| crystal | space group | method | valley splitting of the valence edge in HSE06 [meV] | excess of the least direct gap over the band gap with spin-orbit coupling in HSE06 [eV] |
|---|---|---|---|---|
| cubic Na3OCl | Pm-3m, no. 221 | HSE06 with spin-orbit coupling | 0.000 | 0.00 |